At the r2SCAN+rVV10 with HSE06 band edges level, Ga replacing Ge (Ga_{Ge}) in ordered GeSe₀.₅S₀.₅ (No. 11) (site multiplicity 2, Wyckoff letter e, coordinates 0.36 0.25 0.88) shows a zero-phonon line for electron capture in charge state 0 of 1.08 eV, a Franck-Condon shift dFC for capture of an electron by a center of charge 0 of 0.26 eV, an average phonon energy for electron capture in charge state 0 of 27 meV, a classical barrier for electron capture by multiphonon emission at a center of charge 0 of 0.64 eV, a free-to-bound emission peak (radiative electron capture, initial q = 0) of 0.82 eV and a 300 K emission peak width (FWHM) for capture of a CBM electron by the 0 charge state of 0.28 eV. According to DD-RSH-CAM, an O interstitial (Oᵢ) in monoclinic Ga₂O₃ has a zero-phonon line for electron capture in charge state +1 of 3.40 eV, a Franck-Condon shift dFC for capture of an electron by a center of charge +1 of 2.17 eV, an average phonon energy for electron capture in charge state +1 of 71 meV, a lower bound on the Huang–Rhys factor S for electron capture in charge state +1 of 30.5, a classical barrier for electron capture by multiphonon emission at a center of charge +1 of 0.17 eV and a free-to-bound emission peak (radiative electron capture, initial q = +1) of 1.23 eV. At the r2SCAN with HSE06 band edges level, Te on Ba's site in Ba2P2TeO9 (P-1) (site 2i at 0.37 0.81 0.42) shows a zero-phonon line for electron capture in charge state +2 of 2.62 eV and a classical barrier for electron capture by multiphonon emission at a center of charge +2 of 0.02 eV. At the r2SCAN+rVV10 with HSE06 band edges level, Se replacing Cl (Se_{Cl}) in Cl₂I₂Ta (No. 71) shows a zero-phonon energy for hole capture at a centre of charge -1 of 1.15 eV, a relaxation energy E_rel (hole capture, initial charge -1) of 0.37 eV, a mean energy of the phonons coupled to hole capture by a centre of charge -1 of 16 meV, a Huang–Rhys factor (lower bound) for hole capture in the -1 charge state of 23.6, a classical barrier ΔEb for non-radiative hole capture in the -1 charge state of 0.40 eV and a PL band maximum ħω_max for radiative capture of a VBM hole in charge state -1 of 0.77 eV. According to r2SCAN with HSE06 band edges, Mg replacing Al (Mg_{Al}) in defect chalcopyrite Al₂Se₄Zn (site multiplicity 2, Wyckoff letter b, coordinates 0, 0, 0.5) (remark: further charges may be stable) has a zero-phonon line for electron capture in charge state 0 of 2.51 eV, a Franck-Condon shift dFC for capture of an electron by a center of charge 0 of 0.57 eV, an average phonon energy for electron capture in charge state 0 of 26 meV, a lower bound on the Huang–Rhys factor S for electron capture in charge state 0 of 22.1, a classical barrier for electron capture by multiphonon emission at a center of charge 0 of 1.64 eV and a free-to-bound emission peak (radiative electron capture, initial q = 0) of 1.94 eV. At the r2SCAN with HSE06 band edges level, S replacing O (S_{O}) in MgO₄Se (No. 63) (at (0, 0.24, 0.04), Wyckoff 8f) shows a zero-phonon line for electron capture in charge state +1 of 1.97 eV, a Franck-Condon shift dFC for capture of an electron by a center of charge +1 of 0.77 eV, an average phonon energy for electron capture in charge state +1 of 71 meV, a lower bound on the Huang–Rhys factor S for electron capture in charge state +1 of 10.9, a classical barrier for electron capture by multiphonon emission at a center of charge +1 of 0.47 eV and a free-to-bound emission peak (radiative electron capture, initial q = +1) of 1.20 eV. At the r2SCAN+rVV10 with HSE06 band edges level, N replacing O (N_{O}) in O₅V₂ (No. 62) (Wyckoff site 4c, atomic coordinates 0.07, 0.25, 0.54) (remark: further charges may be stable) shows a zero-phonon energy for hole capture at a centre of charge -1 of 2.15 eV, a relaxation energy E_rel (hole capture, initial charge -1) of 0.78 eV, a mean energy of the phonons coupled to hole capture by a centre of charge -1 of 64 meV, a Huang–Rhys factor (lower bound) for hole capture in the -1 charge state of 12.3, a classical barrier ΔEb for non-radiative hole capture in the -1 charge state of 0.60 eV and a PL band maximum ħω_max for radiative capture of a VBM hole in charge state -1 of 1.37 eV.